At the SOGGA level, Co2NiCu (space group P21/m) (+3% axial strain in the [100] direction) shows a theoretical VBM–CBM gap of 0.00 eV.

At the hybrid DFT (HSE06) level, KBa2CrCl8 (space group P-1) shows a theoretical VBM–CBM gap of 3.59 eV.